First-principles data

When Al1 Ca1 Ga1 S4 (P4/nbm) is calculated with PBEsol, the C13 is 19.26 GPa, the C33 is 133.5 GPa, the C44 is 24.16 GPa, the Poisson's ratio (Voigt–Reuss–Hill average) is 0.246, the aggregate compressional wave velocity VP is 5.147 km s⁻¹ and the transverse wave speed cT in a polycrystalline solid is 2.989 km s⁻¹.
When Sr4CdS5 (I4/mmm) is calculated with HSE06, the C13 is 24.82 GPa, the C33 is 116.0 GPa, the C44 is 26.82 GPa, the Poisson's ratio (Voigt–Reuss–Hill average) is 0.243, the aggregate compressional wave velocity VP is 4.972 km s⁻¹ and the transverse wave speed cT in a polycrystalline solid is 2.897 km s⁻¹.
We ran PBEsol+D3(BJ) on H2 I1 La1 (R-3m) and found that its C13 is 13.02 GPa, its C33 is 61.31 GPa, its C44 is 16.30 GPa and its Poisson's ratio (Voigt–Reuss–Hill average) is 0.234.
When ordered In0.6Al0.4P (I-4m2) is calculated with PBEsol, the C13 is 58.33 GPa, the C33 is 104.3 GPa, the C44 is 47.96 GPa, the Poisson's ratio (Voigt–Reuss–Hill average) is 0.288, the HV (empirical estimate) is 5.542 GPa and the aggregate compressional wave velocity VP is 5.594 km s⁻¹.
When In1 V3 (P4/mmm) is calculated with PBEsol, the C13 is 114.3 GPa, the C33 is 212.5 GPa, the C44 is 80.79 GPa, the Poisson's ratio (Voigt–Reuss–Hill average) is 0.289, the aggregate compressional wave velocity VP is 5.855 km s⁻¹ and the transverse wave speed cT in a polycrystalline solid is 3.187 km s⁻¹.
When CsNa2Sb (R-3m) is calculated with PBEsol, the C13 is 2.48 GPa, the C33 is 9.44 GPa, the C44 is 6.27 GPa, the Poisson's ratio (Voigt–Reuss–Hill average) is 0.171, the aggregate compressional wave velocity VP is 2.616 km s⁻¹ and the transverse wave speed cT in a polycrystalline solid is 1.649 km s⁻¹.
When Ba1 Cu1 La2 (P4mm) is calculated with HSE06, the C13 is 14.76 GPa, the C33 is 33.96 GPa, the C44 is 11.93 GPa, the Poisson's ratio (Voigt–Reuss–Hill average) is 0.276, the aggregate compressional wave velocity VP is 2.612 km s⁻¹ and the transverse wave speed cT in a polycrystalline solid is 1.452 km s⁻¹.
We ran r2SCAN on CsBe4As3 (P4/mmm) and found that its C13 is 22.34 GPa, its C33 is 79.43 GPa, its C44 is 33.06 GPa, its Poisson's ratio (Voigt–Reuss–Hill average) is 0.200, its aggregate compressional wave velocity VP is 4.792 km s⁻¹ and its transverse wave speed cT in a polycrystalline solid is 2.933 km s⁻¹.
When Ir2 Mg1 Ta1 (P4/mmm) is calculated with PBEsol, the C13 is 133.7 GPa, the C33 is 213.5 GPa, the C44 is 112.3 GPa, the intraband plasma frequency ωp (isotropic average) is 6.530 eV, the basal-plane Drude plasma energy ħω_p is 5.833 eV and the c-axis Drude plasma frequency is 7.737 eV.
We ran LDA on Ga6 S1 Se5 (P3m1) and found that its C13 is 14.35 GPa, its C33 is 35.35 GPa, its C44 is 11.63 GPa and its Poisson's ratio (Voigt–Reuss–Hill average) is 0.247.